Computed values

Crystal  Symmetry  Method  Total magnetic moment per formula unit [μB]
NiMnIn2O6  P21/c  r²SCAN+U  5.0